Calculated properties

At the PBEsol+DMFT level, the (001) surface of W<sub>2</sub>Ti (I4/mmm) (film thickness 4.7 Å) shows a coefficient of the T-linear term in the electronic heat capacity of 6.138 mJ/(mol K²).
At the r²SCAN level, SnRu<sub>4</sub>Ta<sub>3</sub> (Pmmm) shows a hull distance of 86 meV/atom, an atomization energy per atom of 6.86 eV per atom, a Fermi-level density of states of 0.76 per eV per atom, a Sommerfeld parameter γ from the bare DOS at E<sub>F</sub> of 14.32 mJ/(mol K²), a crystal density of 13.94 g/cm3 and a heat of formation with spin-orbit effects included of -0.325 eV per atom.
At the r²SCAN level, ScBeB14 (Imma) shows a hull distance of 0.0 meV/atom, an atomization energy per atom of 6.14 eV per atom, a Fermi-level density of states of 0.08 per eV per atom, a Sommerfeld parameter γ from the bare DOS at E<sub>F</sub> of 3.0 mJ/(mol K²) and a crystal density of 2.87 g/cm3.
At the r²SCAN level, Cr<sub>5</sub>V<sub>5</sub>Ge<sub>6</sub> (Cm) shows a hull distance of 6 meV/atom, an atomization energy per atom of 4.22 eV per atom, a Fermi-level density of states of 0.51 per eV per atom, a Sommerfeld parameter γ from the bare DOS at E<sub>F</sub> of 19.4 mJ/(mol K²) and a crystal density of 6.95 g/cm3.
According to r²SCAN, LiCa2PdN (P4/mmm) has a hull distance of 71 meV/atom, an atomization energy per atom of 3.60 eV per atom, a Fermi-level density of states of 0.017 per eV per atom, a Sommerfeld parameter γ from the bare DOS at E<sub>F</sub> of 0.20 mJ/(mol K²) and a crystal density of 3.77 g/cm3.
Measurements on unstrained NbS2 (2H, P63/mmc) find a Sommerfeld coefficient of 18 mJ/(mol K²) (approximate value). At the PBEsol+DMFT level, 1T-NbS2 (P-3m1) (-0.5% uniaxial strain along [0001]) shows a coefficient of the T-linear term in the electronic heat capacity of 5.172 mJ/(mol K²).
At the PBEsol+DMFT level, Nb2Pt3 (Fmmm) shows a coefficient of the T-linear term in the electronic heat capacity of 7.435 mJ/(mol K²).
At the r²SCAN level, RhCa<sub>4</sub> (I4<sub>1</sub>/amd) shows a hull distance of 3 meV/atom, an atomization energy per atom of 3.00 eV per atom, a Fermi-level density of states of 0.54 per eV per atom, a Sommerfeld parameter γ from the bare DOS at E<sub>F</sub> of 6.35 mJ/(mol K²) and a crystal density of 2.57 g/cm3.